First-principles data

Y5Tl3 in P63/mcm by DFT (r2SCAN) -> net moment 0.00 μB/formula unit
cubic VCo in No. 221 by WC+SOC -> total spin moment 1.85 μB per formula unit
trigonal Sc4AsSe3 in No. 164 by DFT (PBEsol) -> net moment per formula unit 0.00 μB
LuMgV2O6 in P1 by hybrid DFT (HSE06) -> total spin moment per formula unit 3.0 μB
hexagonal ZrCr2AlC2 in No. 194 by r2SCAN+rVV10 (remark: another spin order may be lower) -> total magnetic moment 3.87 μB per formula unit
hexagonal Li2PdPt in No. 187 by optB86b-vdW -> magnetic moment 0.00 μB/formula unit
orthorhombic Mo2B in No. 63 by DFT (PBEsol) -> magnetic moment 0.00 μB/formula unit
permingeatite (Cu3SbSe4) by DFT (r2SCAN) -> net magnetisation 0.00 μB per formula unit